DFT results

Q: What does PBEsol+DMFT give for Co2Pt2Cu3 (space group C2/m) (+0.75% biaxial strain in the (001) plane)?
A: The largest lasting moment of a d shell in the paramagnet is 1.387 μB, the largest instantaneous moment of a d shell is 1.785 μB and the mass enhancement of the quasiparticles is 4.347.

Q: What does DFT-r2SCAN give for monoclinic Mg4Ni2Ga3 intermetallic (space group No. 12)?
A: The field gradient Vzz (Ni) is 0.75 ×10²¹ V/m², the field gradient's asymmetry (Ni) is 0.82, the quadrupole coupling size (Ni) is 2.92 MHz and the highest NQR line (Ni) is 1.62 MHz.